Formula	Symmetry	Method	ΔH_mix relative to Sr4SiGeO8 (F222) and Ca4SiGeO8 (F222) [meV/atom]
monoclinic Sr2Ca2SiGeO8	No. 5	vdW-DF3-opt2	-1.973